DFT results

ScNiO3 in Pnma, NM calculation; r²SCAN; total energy relative to the FM-initialised calculation: 262.1 meV per Ni atom
Rb2LiNiF6 in Fm-3m, NM calculation; AM05 (remark: doubtful: it includes the strain energy of another functional's geometry); total energy relative to the FM-initialised calculation: 181.7 meV per Ni atom